First-principles data

## YAgOS (space group No. 119)
GGA-PBE results
cell volume: 293.5 Å³
number of formula units Z: 4
volume per atom: 18.34 Å³

## BaLaSb (space group No. 139)
WC results
cell volume (Z = 4): 444.6 Å³

## Rb2Mg2BiSb (space group No. 99)
rev-vdW-DF2 results
cell volume (Z = 1): 207.2 Å³
volume per atom: 34.53 Å³

## PdVF5 (space group No. 136)
r²SCAN+U results
cell volume: 373.5 Å³
number of atoms in the cell: 28
volume per atom: 13.34 Å³

## ScHf3Si4 (space group No. 6)
r²SCAN results
cell volume: 137.0 Å³
number of atoms in the cell: 8

## La4InSnSi4 (space group No. 83)
SevenNet-0 (machine-learned potential) results
cell volume: 254.7 Å³
number of atoms in the cell: 10

## TiSe2 (titanium(IV) selenide) (space group No. 12)
GGA-PBEsol results
cell volume (24 atoms): 584.4 Å³

## KCa14B5N15 (space group P4/m)
r²SCAN results
cell volume: 519.4 Å³
number of formula units Z: 1

## BaGaSnH (space group P3m1)
GGA-PBEsol results
cell volume: 93.21 Å³
number of atoms in the cell: 4

## Li4Ba2SrP4 (space group No. 71)
r²SCAN results
cell volume (22 atoms): 473.2 Å³

## Tl2Ga2Se3Te (space group No. 156)
PBE+D3(BJ) results
cell volume: 227.9 Å³
number of atoms in the cell: 8

## Zr3TiC4 (space group Pm-3m)
GGA-PBE results
cell volume: 98.99 Å³
number of formula units Z: 1

## WNbS4 (space group No. 187)
rVV10 results
cell volume (6 atoms): 115.8 Å³
volume per atom: 19.30 Å³

## La2RhCuB2N2 (space group P-4m2)
TM results
cell volume: 108.5 Å³
number of atoms in the cell: 8

## Hf2TaFe (space group No. 69)
MACE-MPA-0 (machine-learned potential) results
cell volume: 568.4 Å³
number of atoms in the cell: 32
volume per atom: 17.76 Å³

## Cu3Ga2Cr12Se24 (space group No. 119)
r²SCAN results
cell volume (82 atoms): 1706 Å³
volume per atom: 20.80 Å³